DFT results

Calculations on TlAgI2 (space group I4/mcm) with DFT-HSE06 yield a total magnetic moment of 0.00 μB per formula unit.
Calculations on TiZr$_{2}$ (space group Cmcm) with DFT-r2SCAN yield a M$_{tot}$ per f.u. of 0.00 Bohr magnetons.
Calculations on Co3Si (space group Pm-3m) with DFT-PBEsol yield a total spin moment of 1.09 μB/formula unit.
Calculations on InCs$_{2}$Te$_{2}$Se$_{2}$ (space group P$\bar{4}$m2) with r2SCAN+rVV10 yield a magnetic moment of 0.00 μB/formula unit.
Calculations on Pt$_{9}$FeHf$_{2}$ (space group P4/mmm) with DFT-r2SCAN yield a total magnetization of 0.00 μB per formula unit.
Calculations on WBeO$_{4}$ (space group I$\bar{4}$) with rev-vdW-DF2 yield a net magnetic moment of 0.00 μB per formula unit.
Calculations on Ga$_{4}$Fe (space group Im$\bar{3}$m) with DFT-r2SCAN yield a net moment of 1.9 μB/formula unit.
With TPSS, we obtain for ZrFe6Ge6 (space group P6/mmm) (remark: other calculations of this phase find no net moment) a magnetic moment of 10.54 μB per formula unit.
Calculations on Mg$_{2}$BaP$_{2}$ (space group P$\bar{3}$m1) with HSEsol yield a total magnetic moment per formula unit of 0.00 μB.
With DFT-r2SCAN, we obtain for Ba$_{2}$PbSi$_{2}$O$_{10}$S (space group Pnma) a total magnetic moment of 0.00 μB per formula unit.
Calculations on PdFe$_{4}$Hf (space group F$\bar{4}$3m) with DFT-HSE06 yield a net magnetic moment of 10.39 μB per formula unit.
Calculations on Zn$_{2}$CdCaSe$_{4}$ (space group I$\bar{4}$) with r2SCAN+rVV10 yield a magnetic moment of 0.00 μB/formula unit.
With DFT-r2SCAN, we obtain for OsTcWSc (space group F$\bar{4}$3m) a magnetic moment per formula unit of 0.00 μB.
With r2SCAN+rVV10, we obtain for PbP$_{2}$O$_{7}$ (space group P$\bar{1}$) a magnetic moment of 0.00 μB/formula unit.
With r2SCAN+U, we obtain for Li6MnO4 (space group Pnma) a net moment of 0.00 μB/formula unit.
Calculations on Si$_{2}$ON$_{2}$ (space group Cc) with DFT-r2SCAN yield a total magnetic moment of 0.00 μB/formula unit.
Calculations on Cu2BeSnSe4 (space group I-4) with DFT-r2SCAN yield a total spin moment per formula unit of 0.00 μB.
With rev-vdW-DF2, we obtain for TaTe$_{2}$ (space group P$\bar{6}$m2) a total spin moment of 0.00 μB per formula unit.
With MS-B86bl, we obtain for B2 ZrCo (space group Pm$\bar{3}$m) (remark: not the ground state) a magnetic moment of 1.02 μB per formula unit.
Calculations on Co$_{2}$Mo (space group Fd$\bar{3}$m) with DFT (LDA) (remark: another spin order may be lower) yield a M$_{tot}$ per f.u. of 0.61 Bohr magnetons.
Calculations on SnIn$_{2}$S (space group I$\bar{4}$2d) with DFT-r2SCAN yield a total magnetic moment of 0.00 μB per formula unit.
With r2SCAN+rVV10, we obtain for MgP$_{4}$ (space group P2$_{1}$/c) a total spin moment of 0.00 μB per formula unit.
With DFT-r2SCAN, we obtain for Si$_{2}$P$_{3}$H (space group Cc) a magnetic moment of 0.00 μB/formula unit.
Calculations on Ni$_{5}$Co$_{2}$Fe$_{5}$ (space group C2/m) with vdW-DF-C09 (remark: another spin order may be lower) yield a net magnetic moment of 19.15 μB per formula unit.
With r2SCAN+U, we obtain for TiAgF$_{6}$ (space group P$\bar{1}$) a net moment per formula unit of 0.00 μB.
Calculations on Ti2V2C7S8 (space group P3) with DFT-r2SCAN (remark: the magnetic order is undecided) yield a net moment of 2.07 μB/formula unit.
Calculations on HfAs (space group Fm-3m) with DFT-r2SCAN yield a magnetic moment per formula unit of 0.00 μB.
Calculations on BaAu2O4 (space group Cmmm) with DFT-r2SCAN yield a total spin moment per formula unit of 0.00 μB.
With DFT-PBEsol, we obtain for Pd3Al (space group Cmcm) a M$_{tot}$ per f.u. of 0.00 Bohr magnetons.
With AM05, we obtain for Mn$_{4}$PbSe$_{2}$Te$_{3}$ (space group I$\bar{4}$m2) (remark: another spin order may be lower) a total spin moment per formula unit of 19.88 μB.
With r2SCAN+rVV10, we obtain for Heusler InAu$_{2}$Yb a magnetic moment of 0.00 μB per formula unit.
Calculations on Pt$_{5}$GdSb (space group R$\bar{3}$) with DFT-r2SCAN (remark: the magnetic order is undecided) yield a magnetic moment of 6.96 μB/formula unit.